r2SCAN meta-GGA run on Sc₂AgSe in Cmcm, No. 63 finished: ΔE_f = -1.01 eV/atom
r2SCAN meta-GGA run on LaPdIn in Pnma finished: orbital-resolved DOS at E_F for La 5d (eV⁻¹ per La atom) = 0.70, orbital-resolved DOS at E_F for La 4f (eV⁻¹ per La atom) = 0.086, orbital-resolved DOS at E_F for Pd 4d (eV⁻¹ per Pd atom) = 0.12, orbital-resolved DOS at E_F for In 5s (eV⁻¹ per In atom) = 0.045, orbital-resolved DOS at E_F for In 5p (eV⁻¹ per In atom) = 0.36
r²SCAN+rVV10 run on KSbCl₄ in C2/c, No. 15 finished: electron effective mass along c = 1.0 m_0, m_e*[010] = 2.6 m_0, electron effective mass perpendicular to the bc plane = 2.8 m_0
r2SCAN meta-GGA run on BaGa₂Sn₂ in I4/mmm, No. 139 finished: product of resistivity and electron mean free path along the least favourable axis = 49.3 ×10⁻¹⁶ Ω m²
HSE06 hybrid DFT run on Li₇FeN₄ in P2₁/m, No. 11 finished: calculated band gap in one spin channel = 2.19 eV
r2SCAN meta-GGA run on BaDy₂PdO₅ in P4/mbm, No. 127, temperature: 600 K finished: third-order force as a percentage of the second-order force for classical thermal displacements = 21, % of heat-carrying phonon scattering from 4ph processes = 15, percentage contribution of tunneling to thermal conductivity = 31
SevenNet-l3i5 (machine-learned potential) run on WPt2Co in Cmcm finished: V/N = 14.4 Å³ per atom
r2SCAN meta-GGA run on MgPt₁₂In₃ in P4/mmm, No. 123 finished: electronic density of states N(E_F) with SO coupling = 0.80 per eV per atom
r2SCAN meta-GGA run on CaBi₂TiO₆ in R3, No. 146 finished: stiffness coefficient c15 = -12.9 GPa
r2SCAN meta-GGA run on TlSr₂NbO₆ in P2₁/c, No. 14, temperature: 300 K finished: median free path of the heat carriers = 23 nm, median phonon group velocity (heat-carrying modes) = 2.6 km s⁻¹, τ_median of heat-conducting phonons = 7.8 ps
r2SCAN meta-GGA run on Pd/3C-SiC (110) Schottky junction finished: interfacial energy σ = 0.00 J/m^2
r²SCAN with HSE06 band edges run on ZnSn₂O₅ in Cmcm, No. 63, Sn-on-Zn antisite defect (Sn_Zn), defect formation energy minimized over growth conditions (remark: further charges may be stable) finished: defect formation energy at the valence band maximum (q = +2) = -4.63 eV, defect formation energy at the valence band maximum (q = +1) = -1.98 eV
r2SCAN meta-GGA run on YCuSi in P6₃/mmc, No. 194 (remark: metallic, and in good metals electrons carry most of the heat) finished: electronic contribution to the thermal conductivity at 300 K (Wiedemann–Franz law) = 16 W m-1 K-1, B/G = 1.65, v_l = 5.84 km s⁻¹, S-wave velocity V_S = 3.38 km s⁻¹, average sound velocity = 3.76 km s⁻¹, θ_D = 422 K, theoretical minimum κ_L = 1.0 W m-1 K-1
r2SCAN meta-GGA run on Ti₂IrPt₅ in Pbam, No. 55 finished: ⟨V_Bader⟩(Ti) = 8.7 Å3, ⟨V_Bader⟩(Ir) = 16.7 Å3, ⟨V_Bader⟩(Pt) = 17.0 Å3
r2SCAN meta-GGA run on Ca₂Rh₃P₃ in Pmmn, No. 59 finished: orbital-resolved DOS at E_F for Ca 3d (eV⁻¹ per Ca atom) = 0.16, orbital-resolved DOS at E_F for Rh 4d (eV⁻¹ per Rh atom) = 0.37, orbital-resolved DOS at E_F for P 3p (eV⁻¹ per P atom) = 0.21
r2SCAN meta-GGA run on Ti₃Zn₃N in Fd3̄m, No. 227, (110) facet, outermost layer Zn, subsurface 2 Ti finished: work function = 3.92 eV